(112)-oriented SrCa$_2$Be$_2$ZnSi$_3$ surface (space group Cmcm) by LDA -> E$_{vac}$ − E$_F$ 3.6 eV
(001)-oriented Ag$_2$Zn$_8$Ga surface (space group C2/m), 6.3-Å-thick slab by r²SCAN (remark: doubtful: the k-mesh, or the interpolation on it, may be too coarse) -> E$_{vac}$ − E$_F$ 4.4 eV